Within r²SCAN+U, nickel metavanadate (NiV$_{2}$O$_{6}$) [C2/c] is found to have an entropy of lattice vibrations at 50 K of 12.6 J/(mol K), an entropy of lattice vibrations at 100 K of 45.0 J/(mol K), an entropy of lattice vibrations at 200 K of 116.1 J/(mol K), an entropy of lattice vibrations at 298 K of 175.5 J/(mol K), an entropy of lattice vibrations at 600 K of 304.2 J/(mol K) and an entropy of lattice vibrations at 1000 K of 411.3 J/(mol K).
Within r2SCAN, RbEr(SeO$_{3}$)Cl$_{2}$ [P2$_{1}$/c] is found to have an entropy of lattice vibrations at 50 K of 44.8 J/(mol K), an entropy of lattice vibrations at 100 K of 106.4 J/(mol K), an entropy of lattice vibrations at 200 K of 197.6 J/(mol K), an entropy of lattice vibrations at 298 K of 261.6 J/(mol K), an entropy of lattice vibrations at 600 K of 387.2 J/(mol K) and an entropy of lattice vibrations at 1000 K of 485.6 J/(mol K).
Within r2SCAN, double perovskite Sr$_{2}$CaTeO$_{6}$ is found to have an entropy of lattice vibrations at 50 K of 16 J/(mol K), an entropy of lattice vibrations at 100 K of 59 J/(mol K), an entropy of lattice vibrations at 200 K of 147 J/(mol K), an entropy of lattice vibrations at 298 K of 219 J/(mol K), an entropy of lattice vibrations at 600 K of 371 J/(mol K) and an entropy of lattice vibrations at 1000 K of 494 J/(mol K).
Within r2SCAN, Ag$_{2}$CuPS$_{4}$ [I-4] is found to have an entropy of lattice vibrations at 50 K of 52.0 J/(mol K), an entropy of lattice vibrations at 100 K of 112.8 J/(mol K), an entropy of lattice vibrations at 200 K of 208.0 J/(mol K), an entropy of lattice vibrations at 298 K of 276.0 J/(mol K), an entropy of lattice vibrations at 600 K of 407.2 J/(mol K) and an entropy of lattice vibrations at 1000 K of 507.2 J/(mol K).
Within r²SCAN+U, lithium cobalt phosphate (LiCoPO$_{4}$) [C2/c] is found to have an entropy of lattice vibrations at 50 K of 3.5 J/(mol K), an entropy of lattice vibrations at 100 K of 21.0 J/(mol K), an entropy of lattice vibrations at 200 K of 67.2 J/(mol K), an entropy of lattice vibrations at 298 K of 108.5 J/(mol K), an entropy of lattice vibrations at 600 K of 204.4 J/(mol K) and an entropy of lattice vibrations at 1000 K of 286.3 J/(mol K).
indium iodate (In(IO$_{3}$)$_{3}$) [R-3] was studied in r²SCAN+rVV10, where its entropy of lattice vibrations at 50 K equals 35 J/(mol K), its entropy of lattice vibrations at 100 K equals 98 J/(mol K), its entropy of lattice vibrations at 200 K equals 213 J/(mol K), its entropy of lattice vibrations at 298 K equals 303 J/(mol K), its entropy of lattice vibrations at 600 K equals 497 J/(mol K) and its entropy of lattice vibrations at 1000 K equals 654 J/(mol K).
ordered Bi$_{2}$Se$_{1.5}$S$_{1.5}$ [Pmc2$_{1}$] was studied in r²SCAN+rVV10, where its entropy of lattice vibrations at 50 K equals 39.5 J/(mol K), its entropy of lattice vibrations at 100 K equals 91.0 J/(mol K), its entropy of lattice vibrations at 200 K equals 163.5 J/(mol K), its entropy of lattice vibrations at 298 K equals 210.0 J/(mol K), its entropy of lattice vibrations at 600 K equals 295.5 J/(mol K) and its entropy of lattice vibrations at 1000 K equals 359.0 J/(mol K).
Within r2SCAN, LuRhO3 [Pnma] is found to have an entropy of lattice vibrations at 50 K of 9.5 J/(mol K), an entropy of lattice vibrations at 100 K of 29.5 J/(mol K), an entropy of lattice vibrations at 200 K of 70.0 J/(mol K), an entropy of lattice vibrations at 298 K of 104.5 J/(mol K), an entropy of lattice vibrations at 600 K of 180.0 J/(mol K) and an entropy of lattice vibrations at 1000 K of 241.0 J/(mol K).
Zr2O(AsO4)2 [Cmce] was studied in r2SCAN, where its entropy of lattice vibrations at 50 K equals 14 J/(mol K), its entropy of lattice vibrations at 100 K equals 62 J/(mol K), its entropy of lattice vibrations at 200 K equals 165 J/(mol K), its entropy of lattice vibrations at 298 K equals 250 J/(mol K), its entropy of lattice vibrations at 600 K equals 437 J/(mol K) and its entropy of lattice vibrations at 1000 K equals 593 J/(mol K).
Within r2SCAN, YZn$_{12}$ [I4/mmm] is found to have an entropy of lattice vibrations at 50 K of 58 J/(mol K), an entropy of lattice vibrations at 100 K of 183 J/(mol K), an entropy of lattice vibrations at 200 K of 370 J/(mol K), an entropy of lattice vibrations at 298 K of 493 J/(mol K), an entropy of lattice vibrations at 600 K of 714 J/(mol K) and an entropy of lattice vibrations at 1000 K of 879 J/(mol K).
Rb$_{3}$Fe$_{2}$S$_{4}$ [Pnma] was studied in r²SCAN+rVV10, where its entropy of lattice vibrations at 50 K equals 50.4 J/(mol K), its entropy of lattice vibrations at 100 K equals 130.5 J/(mol K), its entropy of lattice vibrations at 200 K equals 250.2 J/(mol K), its entropy of lattice vibrations at 298 K equals 331.2 J/(mol K), its entropy of lattice vibrations at 600 K equals 482.4 J/(mol K) and its entropy of lattice vibrations at 1000 K equals 595.8 J/(mol K).
indium(III) telluride (In$_{2}$Te$_{3}$) [I4$_{1}$md] was studied in r²SCAN+rVV10, where its entropy of lattice vibrations at 50 K equals 61.0 J/(mol K), its entropy of lattice vibrations at 100 K equals 119.5 J/(mol K), its entropy of lattice vibrations at 200 K equals 196.0 J/(mol K), its entropy of lattice vibrations at 298 K equals 244.0 J/(mol K), its entropy of lattice vibrations at 600 K equals 329.5 J/(mol K) and its entropy of lattice vibrations at 1000 K equals 393.0 J/(mol K). In experiments on In2Te3 (cubic, F-43m), the standard entropy is 234.3 J/(mol K) (298 K).
Within r²SCAN+rVV10, KGdTe$_{2}$ [R-3m] is found to have an entropy of lattice vibrations at 50 K of 31.2 J/(mol K), an entropy of lattice vibrations at 100 K of 79.6 J/(mol K), an entropy of lattice vibrations at 200 K of 142.4 J/(mol K), an entropy of lattice vibrations at 298 K of 180.8 J/(mol K), an entropy of lattice vibrations at 600 K of 250.0 J/(mol K) and an entropy of lattice vibrations at 1000 K of 300.8 J/(mol K).
gallium niobate (GaNbO$_{4}$) [Pnc2] was studied in r2SCAN, where its entropy of lattice vibrations at 50 K equals 4.8 J/(mol K), its entropy of lattice vibrations at 100 K equals 21.0 J/(mol K), its entropy of lattice vibrations at 200 K equals 64.2 J/(mol K), its entropy of lattice vibrations at 298 K equals 103.8 J/(mol K), its entropy of lattice vibrations at 600 K equals 192.0 J/(mol K) and its entropy of lattice vibrations at 1000 K equals 264.0 J/(mol K).
wurtzite indium antimonide (InSb) was studied in r²SCAN+rVV10, where its entropy of lattice vibrations at 50 K equals 17.2 J/(mol K), its entropy of lattice vibrations at 100 K equals 38.8 J/(mol K), its entropy of lattice vibrations at 200 K equals 68.6 J/(mol K), its entropy of lattice vibrations at 298 K equals 87.6 J/(mol K), its entropy of lattice vibrations at 600 K equals 121.8 J/(mol K) and its entropy of lattice vibrations at 1000 K equals 147.2 J/(mol K). Experiment gives InSb (F-43m) a standard entropy of 87.7 J/(mol K) (298 K).
Within r2SCAN, K$_{3}$Y(BO$_{3}$)$_{2}$ [Pnnm] is found to have an entropy of lattice vibrations at 50 K of 26 J/(mol K), an entropy of lattice vibrations at 100 K of 84 J/(mol K), an entropy of lattice vibrations at 200 K of 190 J/(mol K), an entropy of lattice vibrations at 298 K of 269 J/(mol K), an entropy of lattice vibrations at 600 K of 438 J/(mol K) and an entropy of lattice vibrations at 1000 K of 578 J/(mol K).
Within r2SCAN, La2Si3O9 [P63/m] is found to have an entropy of lattice vibrations at 50 K of 21 J/(mol K), an entropy of lattice vibrations at 100 K of 70 J/(mol K), an entropy of lattice vibrations at 200 K of 169 J/(mol K), an entropy of lattice vibrations at 298 K of 253 J/(mol K), an entropy of lattice vibrations at 600 K of 445 J/(mol K) and an entropy of lattice vibrations at 1000 K of 609 J/(mol K).
Ba$_{4}$P$_{2}$S [Fd-3m] was studied in r²SCAN+rVV10, where its entropy of lattice vibrations at 50 K equals 56.0 J/(mol K), its entropy of lattice vibrations at 100 K equals 130.2 J/(mol K), its entropy of lattice vibrations at 200 K equals 233.8 J/(mol K), its entropy of lattice vibrations at 298 K equals 299.6 J/(mol K), its entropy of lattice vibrations at 600 K equals 419.3 J/(mol K) and its entropy of lattice vibrations at 1000 K equals 508.2 J/(mol K).
Within r²SCAN+U, Y2Mo2O7 [I41/a] is found to have an entropy of lattice vibrations at 50 K of 13 J/(mol K), an entropy of lattice vibrations at 100 K of 53 J/(mol K), an entropy of lattice vibrations at 200 K of 142 J/(mol K), an entropy of lattice vibrations at 298 K of 220 J/(mol K), an entropy of lattice vibrations at 600 K of 386 J/(mol K) and an entropy of lattice vibrations at 1000 K of 520 J/(mol K).
Within r²SCAN+rVV10, monoclinic USr2Cs3Se6 [C2/m, #12] is found to have an entropy of lattice vibrations at 50 K of 101 J/(mol K), an entropy of lattice vibrations at 100 K of 242 J/(mol K), an entropy of lattice vibrations at 200 K of 428 J/(mol K), an entropy of lattice vibrations at 298 K of 544 J/(mol K), an entropy of lattice vibrations at 600 K of 750 J/(mol K) and an entropy of lattice vibrations at 1000 K of 902 J/(mol K).
Within r2SCAN, NiAs-type CuSn [P6$_{3}$/mmc] is found to have an entropy of lattice vibrations at 50 K of 10.6 J/(mol K), an entropy of lattice vibrations at 100 K of 30.8 J/(mol K), an entropy of lattice vibrations at 200 K of 60.2 J/(mol K), an entropy of lattice vibrations at 298 K of 79.0 J/(mol K), an entropy of lattice vibrations at 600 K of 113.2 J/(mol K) and an entropy of lattice vibrations at 1000 K of 138.6 J/(mol K).
Within r²SCAN+rVV10, Ge$_{2}$O$_{3}$ [R-3] is found to have an entropy of lattice vibrations at 50 K of 5.5 J/(mol K), an entropy of lattice vibrations at 100 K of 20.0 J/(mol K), an entropy of lattice vibrations at 200 K of 55.5 J/(mol K), an entropy of lattice vibrations at 298 K of 88.0 J/(mol K), an entropy of lattice vibrations at 600 K of 161.5 J/(mol K) and an entropy of lattice vibrations at 1000 K of 222.0 J/(mol K).
Sr$_{2}$CuO$_{2}$I$_{2}$ [I4/mmm] was studied in r²SCAN+rVV10, where its entropy of lattice vibrations at 50 K equals 30.1 J/(mol K), its entropy of lattice vibrations at 100 K equals 86.8 J/(mol K), its entropy of lattice vibrations at 200 K equals 175.0 J/(mol K), its entropy of lattice vibrations at 298 K equals 236.6 J/(mol K), its entropy of lattice vibrations at 600 K equals 352.8 J/(mol K) and its entropy of lattice vibrations at 1000 K equals 441.0 J/(mol K).
Pd(BF4)F [P4/n] was studied in r2SCAN, where its entropy of lattice vibrations at 50 K equals 18.2 J/(mol K), its entropy of lattice vibrations at 100 K equals 53.9 J/(mol K), its entropy of lattice vibrations at 200 K equals 114.8 J/(mol K), its entropy of lattice vibrations at 298 K equals 161.7 J/(mol K), its entropy of lattice vibrations at 600 K equals 261.8 J/(mol K) and its entropy of lattice vibrations at 1000 K equals 345.1 J/(mol K).